First-principles data

| formula | symmetry | method | result |
|---|---|---|---|
| perovskite NdGaO₃ | - | r2SCAN+D4 | unit cell volume 229.6 Å³; number of atoms in the cell 20; volume per atom 11.48 Å³ |
| TlAlW₂O₈ | P3̄m1 | AM05 | unit cell volume 203.7 Å³; number of atoms in the cell 12 |
| MgZnSi2As4 | I-4 | HSE06 hybrid DFT | unit cell volume 360.8 Å³; number of formula units Z 2 |
| NaPaO3 | Pnma | r2SCAN meta-GGA | unit cell volume (Z = 4) 289.8 Å³; volume per atom 14.49 Å³ |
| Fe₂Ga | Cmmm | MACE-MPA-0 (machine-learned potential) | unit cell volume (Z = 2) 77.40 Å³ |
| Hf₆RuTe₂ | P6̄2m | GGA-PBE | unit cell volume 190.8 Å³; number of formula units Z 1 |
| Ge₅S₄Se | Immm | DFT-LDA | unit cell volume 380.5 Å³; number of formula units Z 2; volume per atom 19.03 Å³ |
| NbMoCo | Fmmm | r2SCAN meta-GGA | unit cell volume (24 atoms) 349.7 Å³; volume per atom 14.57 Å³ |